According to BEEF-vdW, tetragonal Cu1 Pt2 Y1 (I4/mmm) has a unit cell volume of 141.2 Å³ and a number of atoms in the cell of 8. According to r²SCAN, orthorhombic Cd1 Na2 S2 (Ibam) has a unit cell volume of 473.2 Å³ and a number of formula units Z of 4. According to r²SCAN, tetragonal Co2 Sn1 Zr2 (P4/mbm) has a cell volume V (Z = 2) of 167.6 Å³ and a volume per atom of 16.76 Å³. According to r²SCAN, hexagonal As1 Cs1 Zn1 (P6_3/mmc) has a cell volume V (Z = 2) of 184.6 Å³ and a volume per atom of 30.76 Å³. At the r²SCAN level, tetragonal O6 Ta1 Ti2 (P4_2/mnm) shows a unit cell volume (18 atoms) of 197.6 Å³ and a volume per atom of 10.98 Å³. According to r²SCAN, GdAuGa (Imm2) has a cell volume (Z = 4) of 252.5 Å³. According to SCAN, RhRu2Ag (P3m1) has a cell volume V of 56.78 Å³ and a number of atoms in the cell of 4. At the PBEsol level, rhombohedral Ga5 In2 P4 Sb3 (R3m) shows a conventional cell volume (hexagonal axes) of 1054 Å³ and a number of atoms in the cell of 42. According to CHGNet 0.3.0 (machine-learned potential), MgZr3 (Pm-3m) has a unit-cell volume (4 atoms) of 90.24 Å³. At the r²SCAN level, monoclinic Hf2 O1 Zr1 (Cc) shows a conventional cell volume (16 atoms) of 278.8 Å³. At the r²SCAN level, monoclinic Ce1 O5 Pu1 (C2/c) shows a conventional cell volume of 446.6 Å³ and a number of formula units Z of 4. At the r2SCAN+U level, Sc3CrO6 (R-3) shows a unit-cell volume (hexagonal axes, Z = 6) of 681.6 Å³ and a volume per atom of 11.36 Å³. According to r2SCAN+rVV10, hexagonal Ca1 Cd1 O1 Se1 (P6_3mc) has a volume of the unit cell (Z = 2) of 165.6 Å³. At the r2SCAN+rVV10 level, monoclinic Al3 Ga1 Sb8 Te10 Zn12 (P2_1) shows a cell volume of 1952 Å³ and a number of atoms in the cell of 68. According to HSE06, trigonal Ba3 Ge2 O6 Sr1 (P-3m1) has a unit cell volume of 223.4 Å³ and a number of formula units Z of 1. At the r2SCAN+rVV10 level, rhombohedral Au1 Ni3 Sn6 (R-3m) shows a unit cell volume (hexagonal axes) of 586.3 Å³ and a number of atoms in the cell of 30. At the r²SCAN level, orthorhombic H1 Mn2 Ti2 (Imma) shows a cell volume of 721.2 Å³ and a number of atoms in the cell of 60. At the GFN1-xTB (tight binding) level, orthorhombic As3 Ga4 N1 (Cmmm) shows a volume of the unit cell of 276.0 Å³ and a number of atoms in the cell of 16. At the r²SCAN level, hexagonal La2 Pt1 Si3 (P6/mmm) shows a conventional cell volume of 264.1 Å³ and a number of formula units Z of 2. According to r²SCAN, In7NP6 (R3m) has a unit cell volume (hexagonal axes) of 1017 Å³, a number of atoms in the cell of 42 and a volume per atom of 24.22 Å³. According to r²SCAN, monoclinic cesium trivanadate (CsV3O8) (P2_1/m) has a volume of the unit cell (24 atoms) of 353.8 Å³. According to r2SCAN+rVV10, BiI3-type vanadium(III) bromide has a unit cell volume (hexagonal axes, 24 atoms) of 655.2 Å³. According to PET-OMat-S (machine-learned potential), monoclinic Cd6 S5 Se1 (Cm) has a volume of the unit cell (24 atoms) of 642.5 Å³. At the HSE06+D3 level, triclinic I2 Pd1 Se6 (P-1) shows a conventional cell volume of 270.1 Å³ and a number of atoms in the cell of 9. According to r²SCAN, monoclinic Bi3 Fe2 O9 Ru1 (C2/m) has a volume of the conventional unit cell of 380.1 Å³ and a number of atoms in the cell of 30. According to PBEsol, tetragonal H2 K1 Na1 Pd1 (I4mm) has a unit cell volume of 175.6 Å³ and a number of atoms in the cell of 10. According to LDA, HfSe2BrCl (P1) has a unit cell volume of 245.4 Å³ and a number of atoms in the cell of 10. According to PET-MAD-S 1.6 (machine-learned potential), trigonal As1 Ga4 Sb3 (P3m1) has a volume of the unit cell of 219.2 Å³ and a number of formula units Z of 1. At the WC level, rock-salt vanadium monoxide shows a unit cell volume (8 atoms) of 70.70 Å³. At the r²SCAN level, cubic Ir1 Si2 (Fm-3m) shows a unit cell volume (12 atoms) of 183.0 Å³. According to r2SCAN+D3(BJ), tetragonal Se3 Te1 Zr4 (I4mm) has a unit cell volume of 349.9 Å³ and a number of formula units Z of 2. According to PBE, cubic calcium chloride (CaCl2) (Fm-3m) has a volume of the conventional unit cell (Z = 4) of 307.2 Å³.